Computed values

r²SCAN+rVV10 gives Mg<sub>31</sub>HgSe<sub>31</sub> (P4mm, tetragonal) a total magnetic moment per formula unit of 0.00 μ_B.

r2SCAN predicts that Sc4AuAlC2 (P-6m2) has a net moment per formula unit of 0.51 μB.